Calculated properties

Compound; Space group; Functional; Remark; Mixing enthalpy with respect to P63mc BiSeI and P63mc BiSeCl [meV per atom]
Bi2Se2ICl; No. 8; rev-vdW-DF2; doubtful: it includes the strain energy of another functional's geometry; 7.311